Simulation summary

formula; symmetry; theory; remark; result
ordered YIn0.5Al0.5S3; R3, No. 146; MACE-MPA-0+D3(BJ) (machine-learned potential); -; "unit cell volume (hexagonal axes) 653.8 Å³; number of atoms in the cell 30"
Ag5AuPt9; Cm, No. 8; EAM (force field); -; unit cell volume (Z = 2) 461.6 Å³
Co2LaSi2; Fmmm, No. 69; r2SCAN+rVV10; -; unit cell volume (20 atoms) 317.4 Å³
Ba2PtSr3; C2/m, No. 12; WC; -; cell volume V (Z = 2) 526.7 Å³
Sb2Te5; C2/m, No. 12; MACE-MPA-0+D3(BJ) (machine-learned potential); doubtful: it relaxed to a cell whose proportions differ from the given one's by over 8%; "unit cell volume 458.1 Å³; number of formula units Z 2"
AuBaGeSi2; I4mm, No. 107; SevenNet-0 (machine-learned potential); -; unit cell volume (Z = 2) 220.1 Å³
Ce2CuInPt; Pmc21, No. 26; PET-OMat-S (machine-learned potential); -; "unit-cell volume 230.1 Å³; number of atoms in the cell 10"
Cu3La3Zn; Cmcm, No. 63; r2SCAN meta-GGA; -; "cell volume 633.4 Å³; number of atoms in the cell 28"